Within PBEsol+DMFT, substitutional antimony on the gallium site in full-Heusler Co2GaMn (substitution level 1/8) is found to have a largest persistent d-electron local moment in the paramagnet of 3.368 μ_B and a largest instantaneous d-electron local moment of 3.561 μ_B. Within PBEsol+DMFT, Ir6MnMo (P-3m1) (2/2 SL) is found to have a largest persistent d-electron local moment in the paramagnet of 2.561 μ_B and a largest instantaneous d-electron local moment of 3.087 μ_B. Cr3In4Mn4Mo4W (P-43m) was studied in PBEsol+DMFT, where its largest persistent d-electron local moment in the paramagnet equals 2.036 μ_B, its largest instantaneous d-electron local moment equals 2.728 μ_B and its mass enhancement factor equals 3.059. TiRu2CN2 (Cm) (on the lattice of TiMo2CN2) was studied in PBEsol+DMFT, where its largest persistent d-electron local moment in the paramagnet equals 0.180 μ_B, its largest instantaneous d-electron local moment equals 1.606 μ_B and its mass enhancement factor equals 1.163.